Simulation summary

rhombohedral BaSr(SeO3)2 (R-3, no. 148) | r2SCAN meta-GGA | electron Frohlich coupling 7.90 | hole Frohlich coupling 8.59 | mean longitudinal polar phonon 33 meV
tetragonal ZrOTe (P4/nmm, no. 129) | r²SCAN+rVV10 and r²SCAN | electron Frohlich coupling 0.904 | electron polaron binding 34 meV | electron polaron mass 1.3 m_e | hole Frohlich coupling 0.706 | hole polaron binding 27 meV | hole polaron mass 0.55 m_e
vacancy-ordered double perovskite rubidium hexabromopalladate | r²SCAN+rVV10 and r²SCAN | electron Frohlich coupling 1.57 | electron polaron binding 18 meV | electron polaron mass 0.56 m_e | hole Frohlich coupling 2.92 | hole polaron binding 34 meV | hole polaron mass 2.6 m_e
monoclinic K3SiTe3 (C2/m, no. 12) | r²SCAN+rVV10 and r²SCAN | electron Frohlich coupling 1.99 | electron polaron binding 34 meV | electron polaron mass 0.81 m_e | hole Frohlich coupling 2.60 | hole polaron binding 45 meV | hole polaron mass 1.6 m_e
monoclinic SrInTaO5 (C2/c, no. 15) | r2SCAN meta-GGA | electron Frohlich coupling 2.64 | electron polaron binding 149 meV | electron polaron mass 0.80 m_e | hole Frohlich coupling 6.37 | mean longitudinal polar phonon 55 meV
tetragonal La4Cu4O4Se3S (P4mm, no. 99) | r2SCAN meta-GGA | electron Frohlich coupling 1.53 | electron polaron binding 58 meV | electron polaron mass 0.83 m_e | hole Frohlich coupling 1.89 | hole polaron binding 72 meV | hole polaron mass 1.3 m_e
cubic Ba2IrTaO6 (Fm-3m, no. 225) | r2SCAN meta-GGA | electron Frohlich coupling 1.52 | electron polaron binding 98 meV | hole Frohlich coupling 2.80 | hole polaron binding 185 meV
orthorhombic U2SiO8·2H2O (Fddd, no. 70) | r2SCAN meta-GGA | electron Frohlich coupling 12.7 | hole Frohlich coupling 5.12 | hole polaron binding 339 meV | mean longitudinal polar phonon 61 meV
Cs2In2(Te4O10)(TeO3)2 (P-1) | r2SCAN meta-GGA | electron Frohlich coupling 7.37 | hole Frohlich coupling 6.36 | mean longitudinal polar phonon 39 meV
orthorhombic calcium zinc oxysulfide (Cmc2_1, no. 36) | r2SCAN meta-GGA | electron Frohlich coupling 1.18 | electron polaron binding 62 meV | electron polaron mass 0.38 m_e | hole Frohlich coupling 1.90 | hole polaron binding 101 meV | hole polaron mass 1.0 m_e
Ba3In2P4 (C2/c) | r²SCAN+rVV10 and r²SCAN | electron Frohlich coupling 1.23 | electron polaron binding 34 meV | electron polaron mass 0.76 m_e | hole Frohlich coupling 1.06 | hole polaron binding 30 meV | hole polaron mass 0.60 m_e
monoclinic SrYAgS3 (P2_1/m, no. 11) | r2SCAN meta-GGA | electron Frohlich coupling 1.62 | electron polaron binding 56 meV | electron polaron mass 0.70 m_e | hole Frohlich coupling 2.83 | hole polaron binding 98 meV
monoclinic As2Se2S (C2/m, no. 12) | r²SCAN+rVV10 and r²SCAN | electron Frohlich coupling 0.519 | electron polaron binding 12 meV | electron polaron mass 0.22 m_e | hole Frohlich coupling 1.02 | hole polaron binding 24 meV | hole polaron mass 0.98 m_e
monoclinic La4N2S3 (C2/m, no. 12) | r²SCAN+rVV10 and r²SCAN | electron Frohlich coupling 2.17 | electron polaron binding 103 meV | electron polaron mass 1.7 m_e | hole Frohlich coupling 2.55 | hole polaron binding 122 meV | mean longitudinal polar phonon 46 meV
LaCuSe2 (P21/c) | r2SCAN meta-GGA | electron Frohlich coupling 0.923 | electron polaron binding 21 meV | electron polaron mass 0.49 m_e | hole Frohlich coupling 0.992 | hole polaron binding 23 meV | hole polaron mass 0.52 m_e
Tl3BS3 (P21/m) | r2SCAN meta-GGA | electron Frohlich coupling 1.70 | electron polaron binding 33 meV | electron polaron mass 0.48 m_e | hole Frohlich coupling 2.25 | hole polaron binding 43 meV | hole polaron mass 0.99 m_e